AgCuIn2 [P3m1] was studied in MACE-MPA-0 (machine-learned potential), where its cell volume V (Z = 1) equals 81.77 Å³. rhombohedral yttrium oxide fluoride [R-3m] was studied in r2SCAN, where its unit-cell volume (hexagonal axes, Z = 6) equals 236.0 Å³. TaCoRuAl5 [Pmm2] was studied in PBEsol, where its unit-cell volume (Z = 1) equals 112.9 Å³. platinum ditelluride [Pa-3] was studied in LDA, where its cell volume equals 287.8 Å³ and its number of atoms in the cell equals 12. Within r2SCAN+rVV10, La2InTe [P4/mmm] is found to have a unit-cell volume of 137.9 Å³ and a number of formula units Z of 1. TaIrNi4 [F-43m] was studied in r2SCAN, where its unit cell volume equals 286.0 Å³ and its number of atoms in the cell equals 24. YRu2Sb2 [I4/mmm] was studied in HSE06, where its unit-cell volume equals 206.4 Å³ and its number of formula units Z equals 2. Within PBE, Pd3Rh3SbBi5 [Cm] is found to have a conventional cell volume of 530.6 Å³, a number of formula units Z of 2 and a volume per atom of 22.11 Å³. CsDyCdSe3 [Cmcm] was studied in vdW-DF2, where its unit cell volume equals 827.8 Å³, its number of atoms in the cell equals 24 and its volume per atom equals 34.49 Å³. GaSc3N4 [P-43m] was studied in SevenNet-l3i5 (machine-learned potential), where its conventional cell volume equals 111.7 Å³, its number of formula units Z equals 1 and its volume per atom equals 13.96 Å³. ReWMo2O12 [Imm2] was studied in LDA, where its conventional cell volume equals 430.3 Å³ and its number of atoms in the cell equals 32. SiCl3 [R-3] was studied in rev-vdW-DF2, where its unit cell volume (hexagonal axes, Z = 6) equals 681.1 Å³.